| formula | symmetry | method | result |
|---|---|---|---|
| Pd6CdZn3 | No. 11 | r2SCAN | volume of the conventional unit cell 294.6 Å³; number of formula units Z 2; volume per atom 14.73 Å³ |
| Pb4SSeTe2 | Imma | r2SCAN | volume of the conventional unit cell 1002 Å³; number of formula units Z 4; volume per atom 31.31 Å³ |
| BaScSi | No. 129 | r2SCAN | volume of the conventional unit cell 175.2 Å³; number of formula units Z 2 |
| YLuGa2Te6 | Cm | rVV10 | volume of the conventional unit cell (20 atoms) 687.1 Å³; volume per atom 34.35 Å³ |
| 4H-Ag | - | PBE | volume of the conventional unit cell 71.53 Å³; number of atoms in the cell 4 |
| Co4InGa | No. 187 | LDA | volume of the conventional unit cell 71.84 Å³; number of formula units Z 1 |
| TiSn | P63/mmc | PET-OMAD-S (machine-learned potential) | volume of the conventional unit cell (4 atoms) 85.53 Å³ |
| stibnite Sb2S3 | Pnma | optB86b-vdW | volume of the conventional unit cell (20 atoms) 486.8 Å³ |
| MoAl5 | No. 155 | TM | volume of the conventional unit cell (hexagonal axes) 270.3 Å³; number of atoms in the cell 18 |
| BaCu2Al | R-3m | PBEsol | volume of the conventional unit cell (hexagonal axes) 266.8 Å³; number of atoms in the cell 12; volume per atom 22.24 Å³ |
| Re2TeSeS2 | P-1 | r²SCAN+rVV10 | volume of the conventional unit cell (12 atoms) 252.1 Å³; volume per atom 21.01 Å³ |
| WMo3 | No. 225 | r2SCAN | volume of the conventional unit cell 251.4 Å³; number of formula units Z 4 |
| Ge9Si7 | Pm | PBEsol | volume of the conventional unit cell (16 atoms) 343.1 Å³ |
| PbHgO2 | No. 166 | r²SCAN+rVV10 | volume of the conventional unit cell (hexagonal axes) 242.6 Å³; number of formula units Z 3 |
| TlSiP | No. 160 | SCAN | volume of the conventional unit cell (hexagonal axes) 436.6 Å³; number of atoms in the cell 18 |
| YCuSe2 | No. 12 | LDA | volume of the conventional unit cell 344.4 Å³; number of atoms in the cell 16 |